Simulation summary

With r²SCAN+rVV10 and r²SCAN, we obtain for chalcopyrite InAlAs2 in I-42d a dimensionless Fröhlich coupling strength for electrons of 0.126, an electron polaron stabilization energy of 4.2 meV, an e⁻ polaron eff. mass of 0.087 m₀, an α_h of 0.302, a polaronic binding energy of a hole of 10 meV and an average LO phonon energy of 33 meV. With r²SCAN, we obtain for CaZn(AsO4)(OH) in P212121 a dimensionless Fröhlich coupling strength for electrons of 2.28, an electron polaron stabilization energy of 130 meV, an e⁻ polaron eff. mass of 0.66 m₀, an α_h of 7.07 and an average LO phonon energy of 55 meV. With r²SCAN+rVV10 and r²SCAN, we obtain for BaZnSnS4 in Fdd2, no. 43 a dimensionless Fröhlich coupling strength for electrons of 1.25, an electron polaron stabilization energy of 40 meV, an e⁻ polaron eff. mass of 0.58 m₀, an α_h of 2.26, a polaronic binding energy of a hole of 74 meV and an average LO phonon energy of 31 meV. Calculations on tetragonal NaBH4 in P42/nmc, no. 137 with r²SCAN yield a dimensionless Fröhlich coupling strength for electrons of 3.63, an electron polaron stabilization energy of 151 meV, an e⁻ polaron eff. mass of 1.3 m₀, an α_h of 6.80 and an average LO phonon energy of 39 meV. With r²SCAN+rVV10 and r²SCAN, we obtain for ordered CdTe0.75Se0.25 in R3m, no. 160 a dimensionless Fröhlich coupling strength for electrons of 0.313, an electron polaron stabilization energy of 6.8 meV, an e⁻ polaron eff. mass of 0.099 m₀, an α_h of 0.744, a polaronic binding energy of a hole of 16 meV and a h⁺ polaron eff. mass of 0.58 m₀. Calculations on Ca2SnTe3 in Immm, no. 71 with r²SCAN+rVV10 and r²SCAN yield a dimensionless Fröhlich coupling strength for electrons of 1.06, an electron polaron stabilization energy of 19 meV, an e⁻ polaron eff. mass of 0.18 m₀, an α_h of 1.41, a polaronic binding energy of a hole of 25 meV and a h⁺ polaron eff. mass of 0.44 m₀. Calculations on brannerite-type MgV2O6 in C2/m with r²SCAN yield a dimensionless Fröhlich coupling strength for electrons of 3.38, an electron polaron stabilization energy of 275 meV, an α_h of 2.88, a polaronic binding energy of a hole of 242 meV, a h⁺ polaron eff. mass of 4.3 m₀ and an average LO phonon energy of 80 meV. Calculations on RbSbBrF3 in P-1, no. 2 with r²SCAN yield a dimensionless Fröhlich coupling strength for electrons of 5.39, an electron polaron stabilization energy of 142 meV and an average LO phonon energy of 24 meV.